Computed values

rVV10 predicts that LiC2N3 (Cmcm) (remark: doubtful) has a reciprocal of the direction-averaged inverse hole effective mass of 2.526 m_e.
r2SCAN meta-GGA predicts that orthorhombic Ga$_{2}$InN$_{6}$Sc$_{3}$ (Amm2, No. 38) has a reciprocal of the direction-averaged inverse hole effective mass of 0.249 m_e.
DFT (PBEsol) gives rhombohedral Al$_{3}$BGaP$_{5}$ (R3m, No. 160) a reciprocal of the direction-averaged inverse hole effective mass of 0.299 m_e.
DFT (PBEsol) predicts that rhombohedral AsAuSr$_{2}$ (R$\bar{3}$m, No. 166) (remark: doubtful: the gap is so narrow that the bands may be inverted) has a reciprocal of the direction-averaged inverse hole effective mass of 0.364 m_e.
r2SCAN meta-GGA predicts that trigonal CdPb$_{2}$Se$_{3}$ (P$\bar{3}$m1, No. 164) has a reciprocal of the direction-averaged inverse hole effective mass of 0.388 m_e.
vdW-DF-cx predicts that ScSbO4 (Cmmm) has a reciprocal of the direction-averaged inverse hole effective mass of 1.635 m_e.
DFT (PBEsol) gives CdZn5S5Se (P3m1) a reciprocal of the direction-averaged inverse hole effective mass of 0.405 m_e, an arithmetic mean of the Voigt and Reuss shear moduli of 29.29 GPa, a modulus of elasticity (Hill average) of 77.39 GPa, an elastic modulus C$_{11}$ of 112.2 GPa and an elastic modulus C$_{12}$ of 54.81 GPa.
DFT (PBEsol) gives hexagonal BiLiSr (P6$_{3}$/mmc, No. 194) a reciprocal of the direction-averaged inverse hole effective mass of 0.094 m_e, an arithmetic mean of the Voigt and Reuss shear moduli of 26.51 GPa, a modulus of elasticity (Hill average) of 62.36 GPa, an elastic modulus C$_{11}$ of 75.99 GPa and an elastic modulus C$_{12}$ of 13.19 GPa.
r2SCAN meta-GGA gives hexagonal CdPbSe$_{2}$ (P6$_{3}$mc, No. 186) (uniaxially strained by -4.5% along [11$\bar{2}$0]) a reciprocal of the direction-averaged inverse hole effective mass of 0.344 m_e, a total energy per atom referenced to zero strain of 6.999 meV atom⁻¹ and a stress along the uniaxial loading direction (positive for tension) of -1.629 GPa.
DFT (PBEsol) gives SrLa2TiO6 (R-3) (on the lattice of SrLa2SnO6) a reciprocal of the direction-averaged inverse hole effective mass of 1.631 m_e, an arithmetic mean of the Voigt and Reuss shear moduli of 47.48 GPa, a modulus of elasticity (Hill average) of 116.9 GPa, an elastic modulus C$_{11}$ of 172.5 GPa and an elastic modulus C$_{12}$ of 59.18 GPa.
r2SCAN meta-GGA predicts that rhombohedral AlBCaO$_{6}$Sn (R3, No. 146) (remark: doubtful) has a reciprocal of the direction-averaged inverse hole effective mass of 1.787 m_e.
DFT-LDA predicts that HfZrN2O (I4mm) (remark: doubtful) has a reciprocal of the direction-averaged inverse hole effective mass of 0.582 m_e.